Simulation summary

[HSE06 + SOC] Sr2Mg2P3 (C2/m): Seebeck coefficient along the maximum-conductivity direction at zero doping and T = 600 K = 58 μV/K, Seebeck coefficient along the maximum-conductivity direction at zero doping and T = 900 K = 38 μV/K, undoped Seebeck coefficient along the second-best conducting direction at 600 K = -409 μV/K, undoped Seebeck coefficient along the second-best conducting direction at 900 K = -313 μV/K, undoped Seebeck coefficient along the third-best conducting direction at 900 K = -222 μV/K
[r2SCAN + SOC] ordered ZnSe0.8S0.2 (R3m): Seebeck tensor component S_aa at 900 K without doping = -665 μV/K, undoped c-axis Seebeck coefficient at 900 K = -970 μV/K
[r2SCAN + SOC] ordered Sr0.2Ca0.8Te (I4/mmm): Seebeck coefficient at zero doping and T = 900 K = -242 μV/K
[HSE06 + SOC] CdZnGe2P4 (I-4): Seebeck tensor component S_aa at 900 K without doping = -295 μV/K
[HSE06 + SOC] In4GeSb2Te (I-42m): Seebeck coefficient at zero doping and T = 300 K = -317 μV/K, Seebeck coefficient at zero doping and T = 600 K = -165 μV/K, Seebeck coefficient at zero doping and T = 900 K = -121 μV/K
[r2SCAN + SOC] Cs2P3 (Fmmm) (remark: The undoped crystal's own electrons and holes change the coefficient by 10 μV/K or more up to 10¹⁸ per cm³ at 900 K, and the second set's often at heavier doping and lower temperature too. Those values hang on the gap, and on giving electrons and holes the same relaxation time. r2SCAN usually makes a gap too narrow. HSE06 gives these bands a gap of 1.37 eV): Seebeck coefficient at zero doping and T = 600 K = -158 μV/K, Seebeck coefficient at zero doping and T = 900 K = -120 μV/K
[r2SCAN + SOC] hexagonal Na3Bi (P63/mmc) (remark: The undoped crystal's own electrons and holes change the coefficient by 10 μV/K or more up to 10¹⁹ per cm³ at 300 K, up to 10²⁰ at 600 K and up to 10²⁰ at 900 K, and the second set's often at heavier doping and lower temperature too. Those values, of which some even have their sign reversed, hang on the gap, and on giving electrons and holes the same relaxation time. r2SCAN can close a real gap): Seebeck coefficient at zero doping and T = 300 K = -41 μV/K, Seebeck coefficient at zero doping and T = 600 K = -52 μV/K, Seebeck coefficient at zero doping and T = 900 K = -57 μV/K
[r2SCAN + SOC] ZrRhP (Pnma) (remark: The undoped crystal's own electrons and holes change the coefficient by 10 μV/K or more up to 10²¹ per cm³ at 300 K, up to 10²¹ at 600 K and up to 10²¹ at 900 K, and the second set's often at heavier doping and lower temperature too. Those values, of which some even have their sign reversed, hang on the overlap, and on giving electrons and holes the same relaxation time. r2SCAN can close a real gap. HSE06 gives these bands no gap): Seebeck coefficient at zero doping and T = 300 K = 23 μV/K, Seebeck coefficient at zero doping and T = 600 K = 0 μV/K, Seebeck coefficient at zero doping and T = 900 K = -11 μV/K
[r2SCAN + SOC] Cu2SiTe2Se (Cmc21) (remark: The undoped crystal's own electrons and holes change the coefficient by 10 μV/K or more up to 10¹⁹ per cm³ at 600 K and up to 10²⁰ at 900 K, and the second set's often at heavier doping and lower temperature too. Those values, of which some even have their sign reversed, hang on the gap, and on giving electrons and holes the same relaxation time. r2SCAN usually makes a gap too narrow. HSE06 gives these bands a gap of 0.94 eV): Seebeck coefficient at zero doping and T = 300 K = -175 μV/K, Seebeck coefficient at zero doping and T = 600 K = -113 μV/K, Seebeck coefficient at zero doping and T = 900 K = -69 μV/K
[HSE06 + SOC] BaMgSi (P4/nmm): Seebeck tensor component S_aa at 300 K without doping = 17 μV/K, Seebeck tensor component S_aa at 600 K without doping = 29 μV/K, Seebeck tensor component S_aa at 900 K without doping = 36 μV/K, undoped c-axis Seebeck coefficient at 300 K = -6 μV/K, undoped c-axis Seebeck coefficient at 600 K = -16 μV/K, undoped c-axis Seebeck coefficient at 900 K = -29 μV/K
[r2SCAN + SOC] HgCdTe2 (Cm) (remark: The undoped crystal's own electrons and holes change the coefficient by 10 μV/K or more up to 10¹⁸ per cm³ at 300 K, up to 10¹⁹ at 600 K and up to 10¹⁹ at 900 K, and the second set's often at heavier doping and lower temperature too. Those values, of which some even have their sign reversed, hang on the gap, and on giving electrons and holes the same relaxation time. r2SCAN usually makes a gap too narrow. HSE06 gives these bands a gap of 0.46 eV): Seebeck coefficient along the maximum-conductivity direction at zero doping and T = 300 K = -143 μV/K, Seebeck coefficient along the maximum-conductivity direction at zero doping and T = 600 K = -98 μV/K, Seebeck coefficient along the maximum-conductivity direction at zero doping and T = 900 K = -82 μV/K, undoped Seebeck coefficient along the second-best conducting direction at 300 K = -141 μV/K, undoped Seebeck coefficient along the second-best conducting direction at 600 K = -97 μV/K, undoped Seebeck coefficient along the second-best conducting direction at 900 K = -82 μV/K
[r2SCAN + SOC] BrCl (Cmcm): Seebeck coefficient at zero doping and T = 900 K = 220 μV/K
[HSE06 + SOC] HgCdTeS (R3m): Seebeck tensor component S_aa at 900 K without doping = 10 μV/K, undoped c-axis Seebeck coefficient at 600 K = -172 μV/K, undoped c-axis Seebeck coefficient at 900 K = -179 μV/K
[HSE06 + SOC] 1T-SnSe2 (P-3m1): Seebeck tensor component S_aa at 600 K without doping = -562 μV/K, Seebeck tensor component S_aa at 900 K without doping = -430 μV/K, undoped c-axis Seebeck coefficient at 600 K = -158 μV/K, undoped c-axis Seebeck coefficient at 900 K = -118 μV/K
[r2SCAN + SOC] CaCd2Sb2 (P-3m1) (remark: The undoped crystal's own electrons and holes change the coefficient by 10 μV/K or more up to 10¹⁸ per cm³ at 600 K and up to 10¹⁹ at 900 K, and the second set's often at heavier doping and lower temperature too. Those values, of which some even have their sign reversed, hang on the gap, and on giving electrons and holes the same relaxation time. r2SCAN usually makes a gap too narrow. HSE06 gives these bands a gap of 0.56 eV): Seebeck tensor component S_aa at 300 K without doping = -204 μV/K, Seebeck tensor component S_aa at 600 K without doping = -233 μV/K, Seebeck tensor component S_aa at 900 K without doping = -206 μV/K, undoped c-axis Seebeck coefficient at 300 K = 309 μV/K, undoped c-axis Seebeck coefficient at 600 K = 286 μV/K, undoped c-axis Seebeck coefficient at 900 K = 228 μV/K
[HSE06 + SOC] Ca4Ni3C5 (C2/m): Seebeck coefficient along the maximum-conductivity direction at zero doping and T = 300 K = -21 μV/K, Seebeck coefficient along the maximum-conductivity direction at zero doping and T = 600 K = -44 μV/K, Seebeck coefficient along the maximum-conductivity direction at zero doping and T = 900 K = -64 μV/K, undoped Seebeck coefficient along the second-best conducting direction at 300 K = 52 μV/K, undoped Seebeck coefficient along the second-best conducting direction at 600 K = 84 μV/K, undoped Seebeck coefficient along the second-best conducting direction at 900 K = 100 μV/K